At the DFT-r2SCAN level, MoWHfTa (F-43m, No. 216) shows a volume of the conventional unit cell (Z = 4) of 278.5 Å³.

According to DFT-HSE06, TaN (tantalum nitride) (Pm-3m, No. 221) has a volume of the conventional unit cell of 75.16 Å³ and a number of formula units Z of 3.

According to DFT-r2SCAN, SnCdLi2S4 (Pc, No. 7) has a volume of the conventional unit cell (16 atoms) of 367.2 Å³.

According to DFT-r2SCAN, KInCl4 (I41/a) has a volume of the conventional unit cell (24 atoms) of 724.1 Å³ and a volume per atom of 30.17 Å³.

At the DFT (LDA) level, ordered Hf0.5Zr0.5Cl4 (P2, No. 3) shows a volume of the conventional unit cell (10 atoms) of 244.6 Å³ and a volume per atom of 24.46 Å³.

According to B3LYP, tetragonal lead titanate (P4mm, No. 99) has a volume of the conventional unit cell of 72.20 Å³ and a number of formula units Z of 1.

According to DFT (LDA), Al2B4N5As (Cm, No. 8) (remark: doubtful: the cells may differ in a second way, such as a distortion that only some of them made, so their differences needn't come from the stated change) has a volume of the conventional unit cell (Z = 2) of 217.8 Å³.

According to DFT-HSE06, AlGaLa (P-6m2, No. 187) has a volume of the conventional unit cell (Z = 1) of 73.94 Å³.

According to SevenNet-0 (machine-learned potential), NiPt8Fe7 (Cmmm, No. 65) has a volume of the conventional unit cell of 447.1 Å³ and a number of formula units Z of 2.

At the PET-OMat-S (machine-learned potential) level, V5CoSi2 (P-4m2) shows a volume of the conventional unit cell (8 atoms) of 100.5 Å³ and a volume per atom of 12.56 Å³.

At the PET-OMat-S (machine-learned potential) level, WTaHf2Si2 (P-4m2, No. 115) shows a volume of the conventional unit cell of 104.8 Å³ and a number of formula units Z of 1.

At the vdW-DF2 level, In2V3TiHf2C2 (Fmmm, No. 69) shows a volume of the conventional unit cell of 651.8 Å³ and a number of formula units Z of 4.

At the DFT-r2SCAN level, BaY2O4 (barium yttrium oxide) (Pnma, No. 62) shows a volume of the conventional unit cell (28 atoms) of 436.2 Å³.

At the optB88-vdW level, In2PAs (P-4m2, No. 115) shows a volume of the conventional unit cell of 227.5 Å³, a number of formula units Z of 2 and a volume per atom of 28.44 Å³.

At the DFT (LDA) level, In3Ir2Zr3 (P-62m, No. 189) shows a volume of the conventional unit cell of 154.7 Å³, a number of atoms in the cell of 8 and a volume per atom of 19.33 Å³.

According to mBEEF, Ni2RhAl3 (P3m1) has a volume of the conventional unit cell (6 atoms) of 77.93 Å³ and a volume per atom of 12.99 Å³.

At the DFT (LDA) level, AlWSe4 (C2/m, No. 12) shows a volume of the conventional unit cell of 483.4 Å³ and a number of formula units Z of 4.

At the DFT-r2SCAN level, Au3Mo2Ti4C3 (C2/c, No. 15) shows a volume of the conventional unit cell of 661.4 Å³, a number of formula units Z of 4 and a volume per atom of 13.78 Å³.

At the DFT-r2SCAN level, ScCuS2 (R-3m) shows a volume of the conventional unit cell (hexagonal axes) of 261.5 Å³ and a number of atoms in the cell of 12.

At the DFT-PBEsol level, In3PAs2 (Imm2, No. 44) shows a volume of the conventional unit cell of 326.7 Å³, a number of atoms in the cell of 12 and a volume per atom of 27.22 Å³.

At the DFT-r2SCAN level, Ti2Ba3GeO9 (C2, No. 5) shows a volume of the conventional unit cell (30 atoms) of 375.9 Å³ and a volume per atom of 12.53 Å³.

At the PET-MAD-S 1.6 (machine-learned potential) level, W2AuPd3 (Pmm2) shows a volume of the conventional unit cell of 91.85 Å³ and a number of formula units Z of 1.

At the DFT-PBEsol level, PbSnLa4O10 (P2/m, No. 10) shows a volume of the conventional unit cell of 218.2 Å³ and a number of formula units Z of 1.

At the r²SCAN+rVV10 level, Zn4La (I4/mmm, No. 139) shows a volume of the conventional unit cell (Z = 2) of 190.7 Å³.